Computed values

As measured, Ca2Fe2O5 (Pnma) has an ordered moment of 4.5 μB (for Fe, 4.2 K). With revPBE, we obtain for dicalcium ferrite (space group #62) a spin moment per Fe atom of 3.54 μB.

Calculations on copper iron diselenide (space group #111) with MS2 yield a spin moment per Fe atom of 3.06 μB.